Formula & Symmetry & System & Method & Remark & Thermoelectric power (TEP) at room temperature with doping of 1e+18 per cubic centimetre [uV/K] & Thermoelectric power (TEP) at room temperature with doping of 1e+19 per cubic centimetre [uV/K] & Thermoelectric power (TEP) at room temperature with doping of 1e+20 per cubic centimetre [uV/K] & Thermoelectric power (TEP) at room temperature with doping of 1e+21 per cubic centimetre [uV/K] \\
\hline
triclinic Ti$_{2}$O(PO$_{4}$)$_{2}$ & P$\bar{1}$ & conduction electrons & HSE06+SOC & The electrons are so heavy that they may hop rather than move in bands, which the calculation assumes & -758 & -559 & -361 & -169 \\
InSiSe3 & P-31m & holes & r2SCAN+SOC & - & 627 & 429 & 234 & 74 \\